Simulation summary

formula; space group; case; theory; calculated min. direct gap [eV]
(100) CsAuH3 surface; I4/mmm; 9.3-Å-thick slab; HSE06; 4.146